Compound, Space group, Functional, Result
Sn4As3 (tin arsenide), #166, r2SCAN+rVV10, interband ε2 (0.5 eV) 19; interband ε2 (0.75 eV) 19; interband ε2 (1 eV) 38; interband ε2 (1.25 eV) 68; interband ε2 (1.5 eV) 87; interband ε2 (2 eV) 46
Ti3NiIr2In2Ga, #38, r²SCAN, interband ε2 (0.5 eV) 6.8; interband ε2 (0.75 eV) 16; interband ε2 (1 eV) 38; interband ε2 (1.25 eV) 43; interband ε2 (1.5 eV) 40; interband ε2 (2 eV) 27
ordered PdSn0.25Si0.75, #6, r²SCAN, interband ε2 (3 eV) 14; interband ε2 (5 eV) 8.3
LaZnAlGe2 (lanthanum zinc aluminum germanide), #156, r²SCAN, interband ε2 (0.5 eV) 2.9; interband ε2 (0.75 eV) 12; interband ε2 (1 eV) 21; interband ε2 (1.25 eV) 20; interband ε2 (1.5 eV) 20; interband ε2 (2 eV) 17
La2AgAl3 intermetallic, #69, r²SCAN, interband ε2 (3 eV) 8.4; interband ε2 (5 eV) 8.5
Ga3Sn5 intermetallic, #65, r²SCAN, interband ε2 (0.5 eV) 93; interband ε2 (0.75 eV) 36; interband ε2 (1 eV) 25; interband ε2 (1.25 eV) 22; interband ε2 (1.5 eV) 30; interband ε2 (2 eV) 29
AuSn2Te (gold tin telluride), #166, r2SCAN+rVV10, interband ε2 (3 eV) 8.2; interband ε2 (5 eV) 3.2
Ag2CuSnSe3S, #8, r2SCAN+rVV10, interband ε2 (0.5 eV) 17; interband ε2 (0.75 eV) 11; interband ε2 (1 eV) 5.3; interband ε2 (1.25 eV) 1.5; interband ε2 (1.5 eV) 1.8; interband ε2 (2 eV) 5.4
Ag6AuGa intermetallic, #123, r²SCAN, interband ε2 (3 eV) 1.9; interband ε2 (5 eV) 3.9
Ba2AlNpS6 (barium aluminum neptunium sulfide), #225, r²SCAN, interband ε2 (3 eV) 3.8; interband ε2 (5 eV) 7.3
FeCo2Al3, P4/mmm, r²SCAN, interband ε2 (0.5 eV) 28; interband ε2 (0.75 eV) 25; interband ε2 (1 eV) 32; interband ε2 (1.25 eV) 30; interband ε2 (1.5 eV) 24; interband ε2 (2 eV) 19
SrRhAuGa2, P4/nmm, r²SCAN, interband ε2 (0.5 eV) 53; interband ε2 (0.75 eV) 34; interband ε2 (1 eV) 32; interband ε2 (1.25 eV) 30; interband ε2 (1.5 eV) 24; interband ε2 (2 eV) 21